crystal, space group, method, remark, result
Dy3Ag3Si2Ge, P-62m, DFT (PBEsol), another spin order may be lower, magnetic moment 14.45 μB/formula unit
CsKSiAs2, C2/m, r2SCAN+rVV10, -, magnetic moment 0.00 μB per formula unit
BaGeO3, P63/mmc, r2SCAN meta-GGA, -, total moment μ_tot 0.00 μB per formula unit
Eu2Pd3, Immm, DFT (PBEsol), another spin order may be lower, net magnetisation per formula unit 13.80 Bohr magnetons
BaBeSn3, Pm-3m, r2SCAN meta-GGA, -, total magnetic moment 0.00 μB per formula unit
V3O2F4, Pmn21, r2SCAN+rVV10, -, total spin moment per formula unit 7.00 μB
MgV6Cu7, C2/m, r2SCAN meta-GGA, -, magnetic moment 0.00 μB per formula unit
Ti3Co2, P4/mmm, r2SCAN meta-GGA, the magnetic order is undecided, total spin moment 1.62 μB per formula unit